With HSE06, we obtain for H<sub>4</sub>NF-I a unit-cell volume of 121.1 Å³ and a number of atoms in the cell of 12. Calculations on Ni2MnO4 in Imma with r2SCAN+U yield a cell volume V (28 atoms) of 283.6 Å³.